DFT results

At the r2SCAN level, orthorhombic perovskite RhNdO$_{3}$ (remark: 4f moments left out) shows a total magnetic moment per formula unit of 0.00 μB.

At the r2SCAN level, V2Fe4Ni3Pt3 (I4/mmm) (remark: another spin order may be lower) shows a total magnetic moment per formula unit of 13.56 μB.

At the r2SCAN level, orthorhombic CrBeRbS$_{3}$ (Cmcm, no. 63) shows a total magnetic moment per formula unit of 0.00 μB.

According to PBEsol, tetragonal Cr$_{2}$La$_{2}$O$_{3}$Te$_{2}$ (I4/mmm, no. 139) (remark: not the ground state) has a total magnetic moment per formula unit of 6.08 μB.

At the r2SCAN+D3(BJ)-ATM level, rhombohedral IrLa$_{6}$O$_{12}$ (R$\bar{3}$, no. 148) (remark: other calculations of this phase find no net moment) shows a total magnetic moment per formula unit of 3.00 μB.

At the r2SCAN level, orthorhombic BaBr$_{2}$O$_{6}$ (Fdd2, no. 43) shows a total magnetic moment per formula unit of 0.00 μB.

According to r2SCAN+rVV10, tetragonal BiHf$_{2}$ (I4/mmm, no. 139) has a total magnetic moment per formula unit of 0.38 μB.

According to r2SCAN, orthorhombic Zn$_{2}$CdO$_{3}$ (Imm2, no. 44) has a total magnetic moment per formula unit of 0.00 μB.